DFT results

crystal & symmetry & method & electronic heat capacity coefficient γ [mJ/(mol K²)] \\
\hline
rhombohedral Mo$_{2}$Mn$_{3}$Si & No. 166 & PBEsol+DMFT & 65.52 \\
δ-Al$_{3}$Ni$_{2}$ & - & PBEsol+DMFT & 3.515 \\